[r2SCAN meta-GGA] Re7MnB16 (space group P-6m2): volume of the conventional unit cell = 214.3 Å³, number of atoms in the cell = 24
[DFT (PBEsol)] Ga3Cu2Sc (space group P6/mmm, no. 191): volume of the conventional unit cell (Z = 1) = 90.80 Å³
[r2SCAN meta-GGA] Ti6KS8 (space group P-3, no. 147): volume of the conventional unit cell = 267.0 Å³, number of atoms in the cell = 15
[MACE-MPA-0 (machine-learned potential)] AsTe (space group Fm-3m, no. 225): volume of the conventional unit cell = 206.8 Å³, number of formula units Z = 4, volume per atom = 25.86 Å³
[HSE06 hybrid DFT] BeMgCsI5 (space group P1, no. 1): volume of the conventional unit cell = 358.1 Å³, number of atoms in the cell = 8
[r2SCAN meta-GGA] spinel Mg2GeO4: volume of the conventional unit cell (Z = 8) = 561.1 Å³
[r2SCAN meta-GGA] Ti5Ge2Sb2 (space group Cmce): volume of the conventional unit cell = 648.4 Å³, number of atoms in the cell = 36, volume per atom = 18.01 Å³
[DFT (PBEsol)] CGeSi14 (space group P-42m, no. 111): volume of the conventional unit cell = 302.4 Å³, number of atoms in the cell = 16
[DFT (PBE)] TiHfN2 (space group Pmmn, no. 59): volume of the conventional unit cell = 85.90 Å³, number of atoms in the cell = 8
[r2SCAN+rVV10] SF7B (space group Cmc21, no. 36): volume of the conventional unit cell = 529.2 Å³, number of atoms in the cell = 36
[DFT (PBEsol)] InPu2Ge (space group P4/mmm, no. 123) (remark: not the ground state): volume of the conventional unit cell = 89.76 Å³, number of atoms in the cell = 4
[DFT (PBEsol)] CoTiSi (space group P-62m, no. 189): volume of the conventional unit cell = 113.1 Å³, number of formula units Z = 3
[MACE-MPA-0 (machine-learned potential)] AlSc2YN4 (space group Pmmm, no. 47): volume of the conventional unit cell (Z = 1) = 93.31 Å³, volume per atom = 11.66 Å³
[DFT (PBEsol)] SnAgCuAu (space group Ama2, no. 40): volume of the conventional unit cell = 272.2 Å³, number of formula units Z = 4
[r2SCAN meta-GGA] SnNa4O4 (space group P-43m, no. 215): volume of the conventional unit cell = 128.5 Å³, number of atoms in the cell = 9
[r2SCAN meta-GGA] RaBr2F8 (space group I-4, no. 82): volume of the conventional unit cell = 783.6 Å³, number of atoms in the cell = 44, volume per atom = 17.81 Å³